At the r2SCAN meta-GGA level, CaMg2Ni [Cmcm] shows a stiffness coefficient c11 of 61.3 GPa, a stiffness coefficient c12 of 33.6 GPa, a stiffness coefficient c13 of 42.6 GPa, a stiffness coefficient c22 of 56.4 GPa, a stiffness coefficient c23 of 27.7 GPa and a stiffness coefficient c33 of 75.4 GPa.

According to r2SCAN meta-GGA, BaBe2Si2O7 [Pmn21] has a stiffness coefficient c11 of 175 GPa, a stiffness coefficient c12 of 54.3 GPa, a stiffness coefficient c13 of 33.9 GPa, a stiffness coefficient c22 of 203 GPa, a stiffness coefficient c23 of 42.7 GPa and a stiffness coefficient c33 of 200 GPa.

At the r2SCAN meta-GGA level, RhGeS [P21, no. 4] shows a stiffness coefficient c46 of -19.1 GPa.

At the r2SCAN meta-GGA level, CaLaGa3S7 [P21] shows a stiffness coefficient c11 of 92.8 GPa, a stiffness coefficient c12 of 27.9 GPa, a stiffness coefficient c13 of 28.4 GPa, a stiffness coefficient c22 of 90.1 GPa, a stiffness coefficient c23 of 45.9 GPa and a stiffness coefficient c33 of 89.1 GPa.

According to r2SCAN meta-GGA, La3RuAl3Si2 [P-62m, no. 189] has a stiffness coefficient c11 of 104 GPa, a stiffness coefficient c12 of 49.1 GPa, a stiffness coefficient c13 of 62.3 GPa, a stiffness coefficient c33 of 169 GPa and a stiffness coefficient c44 of 78.5 GPa.

At the r2SCAN meta-GGA level, Y3ZrAl8 [R3m, no. 160] shows a stiffness coefficient c11 of 195 GPa, a stiffness coefficient c12 of 40.5 GPa, a stiffness coefficient c13 of 45.5 GPa, a stiffness coefficient c33 of 187 GPa, a stiffness coefficient c44 of 82.0 GPa and a stiffness coefficient c14 of 6.7 GPa.

At the r²SCAN+rVV10 level, La4AuTe2Se [P2/m, no. 10] shows a stiffness coefficient c44 of 37.1 GPa, a stiffness coefficient c55 of 40.6 GPa, a stiffness coefficient c66 of 27.0 GPa, a stiffness coefficient c15 of -16.7 GPa, a stiffness coefficient c25 of 20.3 GPa and a stiffness coefficient c35 of 0.6 GPa.

At the r2SCAN meta-GGA level, NaAlH3BP2O10 [C2/c, no. 15] shows a stiffness coefficient c44 of 72.4 GPa, a stiffness coefficient c55 of 50.7 GPa, a stiffness coefficient c66 of 63.9 GPa, a stiffness coefficient c15 of 9.8 GPa, a stiffness coefficient c25 of -27.2 GPa and a stiffness coefficient c35 of -20.8 GPa.

According to r²SCAN+U, RbFe(HPO3)2 [P63mc] has a stiffness coefficient c11 of 170 GPa, a stiffness coefficient c12 of 58.7 GPa, a stiffness coefficient c13 of 21.7 GPa, a stiffness coefficient c33 of 40.3 GPa and a stiffness coefficient c44 of 14.1 GPa.

According to r2SCAN meta-GGA, TiTa2Fe3 [P4/mmm, no. 123] has a stiffness coefficient c11 of 317 GPa, a stiffness coefficient c12 of 113 GPa, a stiffness coefficient c13 of 110 GPa, a stiffness coefficient c33 of 320 GPa, a stiffness coefficient c44 of 79.6 GPa and a stiffness coefficient c66 of 81.3 GPa.

According to r2SCAN meta-GGA, GeSiON2 [Cm, no. 8] has a stiffness coefficient c46 of -1.2 GPa.

At the r2SCAN meta-GGA level, BiCuHfS4 [Imma, no. 74] shows a stiffness coefficient c44 of 37.7 GPa, a stiffness coefficient c55 of 40.3 GPa and a stiffness coefficient c66 of 25.4 GPa.